Computed values

Within r²SCAN, TbSe2 in P4/nmm, no. 129 (remark: 4f moments left out) is found to have a magnetic moment of 0.00 μB/formula unit.
CuMg3O4 in Pm-3m, no. 221 was studied in r²SCAN, where its total magnetic moment per formula unit equals 0.00 μB.
Within r²SCAN, MgGa2SiP4 in I-42m, no. 121 is found to have a net moment of 0.00 μB/formula unit.
Within rev-vdW-DF2, Ni5Si in Cmmm is found to have a magnetic moment of 0.47 μB per formula unit.
Within GGA-PBE, PuRu2 in Fd-3m is found to have a magnetic moment of 4.00 μB/formula unit.
Cs2PbC14Bi6 in P-6, no. 174 was studied in r²SCAN+rVV10, where its magnetic moment equals 0.00 μB per formula unit.
Within r²SCAN, Sc4SiTe4 in I4/m, no. 87 is found to have a total moment μ_tot of 0.00 μB per formula unit.
Within r²SCAN+U, CaMnGeO4 in Pnma, no. 62 is found to have a total moment μ_tot of 0.00 μB per formula unit.
Cu2NiO4 in C2/c, no. 15 was studied in r²SCAN+U, where its magnetic moment equals 0.00 μB/formula unit.
VRhTe in F-43m was studied in WC (remark: another spin order may be lower), where its magnetic moment equals 2.00 μB per formula unit.
Within r²SCAN, Li2Cu3MnF8 in R-3m, no. 166 (remark: another spin order may be lower) is found to have a magnetic moment per formula unit of 5.99 μB.
LiRuO3 in R3c, no. 161 was studied in r²SCAN, where its total magnetic moment equals 0.00 μB/formula unit.